DFT results

Sr3Rh2Zn (R-3c) | r²SCAN | bulk modulus 47 GPa